DFT results

compound, symmetry, theory, result
CuS2, Pnnm, PBE+D3(BJ), cell volume V (6 atoms) 95.62 Å³
Mg2CuO3, Immm, DFT (PBEsol), cell volume V (Z = 2) 119.6 Å³; volume per atom 9.966 Å³
Ti5Ir6Al, Immm, MACE-MPA-0 (machine-learned potential), cell volume V 354.3 Å³; number of atoms in the cell 24
Sr2Cu3AuSn4, P1, SevenNet-0 (machine-learned potential), cell volume V 235.4 Å³; number of formula units Z 1; volume per atom 23.54 Å³
HfAu5, Cmmm, DFT (PBEsol), cell volume V (Z = 2) 210.7 Å³
Ca13Zr2Ir2, I4/mmm, DFT (r2SCAN), cell volume V 1255 Å³; number of formula units Z 2; volume per atom 36.91 Å³
GeV4S8, F-43m, DFT (r2SCAN), cell volume V (52 atoms) 939.6 Å³; volume per atom 18.07 Å³
Pb2Si3C3Sn2, P3m1, rVV10, cell volume V (Z = 1) 190.8 Å³
HgSnSe, Cmme, r²SCAN+SOC, cell volume V (12 atoms) 326.8 Å³; volume per atom 27.23 Å³
PdNiSi4, R-3m, DFT (PBEsol), cell volume V (hexagonal axes) 260.9 Å³; number of formula units Z 3
CuIn, Pm-3m, DFT (r2SCAN), cell volume V 34.04 Å³; number of atoms in the cell 2
In2S3, R-3c, DFT (r2SCAN), "cell volume V (hexagonal axes, 30 atoms) 669.5 Å³"
Na9GdGe4S12, C2, DFT (r2SCAN), cell volume V (52 atoms) 1164 Å³
MoRe2Al6, C222, DFT (r2SCAN), cell volume V (Z = 2) 262.6 Å³; volume per atom 14.59 Å³
In2Al3As4Sb, Cm, MACE-MPA-0 (machine-learned potential), cell volume V 534.6 Å³; number of atoms in the cell 20; volume per atom 26.73 Å³
MgRhZn, Imma, MACE-MPA-0 (machine-learned potential), cell volume V 194.3 Å³; number of atoms in the cell 12
YPt2In2, P4/nmm, DFT (r2SCAN), cell volume V (10 atoms) 213.7 Å³; volume per atom 21.37 Å³
Ca3Fe2Si3O12, Ia-3d, rev-vdW-DF2, cell volume V 1773 Å³; number of atoms in the cell 160
KVWO6, Cc, HSEsol, cell volume V (Z = 4) 526.0 Å³; volume per atom 14.61 Å³
MgNi, Pm-3m, DFT (r2SCAN), cell volume V 27.42 Å³; number of formula units Z 1; volume per atom 13.71 Å³
CdHg4S5, I-4m2, Stillinger-Weber (force field), cell volume V 501.5 Å³; number of atoms in the cell 20
Rb2NbCl6, Fm-3m, DFT-LDA, cell volume V (36 atoms) 893.1 Å³
ZnSnO3, Amm2, DFT (r2SCAN), cell volume V (Z = 2) 165.9 Å³
Ti6TaMoGe4, C2/m, hybrid DFT (HSE06), cell volume V 374.9 Å³; number of atoms in the cell 24